First-principles data

cubic CdTe (+1% biaxial strain parallel to (001)) was studied in DFT (PBEsol), where its lowest zone-centre optic mode frequency (negative when imaginary) equals 138.9 cm-1.
Within SevenNet-l3i5 (machine-learned potential), TiW3Al2C2 [P3m1, no. 156] is found to have a lowest zone-centre optic mode frequency (negative when imaginary) of 41.19 cm-1.